{"formula": "SnNbS2", "sg": "P63/mmc", "xc": "DFT-r2SCAN", "vibrational entropy at 50 K [J/(mol K)]": 17.6, "vibrational entropy at 100 K [J/(mol K)]": 43.6, "vibrational entropy at 200 K [J/(mol K)]": 89.2, "vibrational entropy at 298 K [J/(mol K)]": 122.8, "vibrational entropy at 600 K [J/(mol K)]": 188.4, "vibrational entropy at 1000 K [J/(mol K)]": 238.4}